Computed values

Formula & Space group & Case & experimental value & Theory & Strong optical absorption onset E$_{onset}$ at 10 μm⁻¹ [eV] & Reflectivity R(λ = 589 nm) [%] & Index of refraction at 589 nm & k (589 nm) & Index of refraction at 193 nm & k (193 nm) \\
\hline
LiNbO3-type zinc metagermanate & R3c, rhombohedral & -1.6% equibiaxial strain in (11$\bar{2}$0) & - & HSE & 5.304 & 10.34 & 1.948 & 0.000 & 2.187 & 0.271 \\
La$_2$PbHfO$_6$ & R3, rhombohedral & - & - & GGA-PBEsol & 3.273 & 17.87 & 2.465 & 0.000 & 2.180 & 1.456 \\
ordered Hf$_{0.5}$Zr$_{0.5}$S$_2$ & C2/c, monoclinic & - & - & TASK & 2.676 & 24.68 & 2.974 & 0.000 & 2.438 & 1.672 \\
MgPb3Se3Te & Pmm2 & - & - & r²SCAN & 1.703 & 46.20 & 4.945 & 1.192 & 1.202 & 1.588 \\
krypton & Fm$\bar{3}$m, cubic & 8 GPa & Kr (solid, Fm-3m) at ambient pressure: refractive index = 1.346 (at 546.1 nm, solid at the triple point) & HISS & 10.68 & 5.661 & 1.624 & 0.000 & 1.734 & 0.000 \\
CsTlCu$_2$Ti$_2$Se$_6$ & Pm, monoclinic & - & - & GGA-PBEsol & 1.176 & 39.65 & 3.447 & 1.752 & 1.598 & 1.573 \\
NaZrPO$_5$ & C2/c, monoclinic & - & - & GAM & 4.520 & 9.549 & 1.894 & 0.000 & 1.665 & 0.608 \\
KInO$_2$ & P6$_3$/mmc, hexagonal & - & - & HSE & 4.799 & 8.580 & 1.829 & 0.000 & 2.024 & 0.340 \\
NaAuF$_2$ & P6$_3$/mmc, hexagonal & at the lattice parameters of NaAgF$_2$ & - & r²SCAN & 2.709 & 13.24 & 2.131 & 0.147 & 1.781 & 0.685 \\
Sn3PbSe2Te2 & Imm2 & - & - & r²SCAN & 0.945 & 60.96 & 4.733 & 3.953 & 1.278 & 1.603 \\
Sr$_2$GeS$_3$ & C2/c, monoclinic & - & - & r²SCAN & 2.983 & 22.00 & 2.767 & 0.000 & 1.622 & 1.317 \\
Sc4In3N7 & I4/mmm & - & - & HSE & 3.022 & 24.80 & 2.984 & 0.021 & 2.455 & 1.891 \\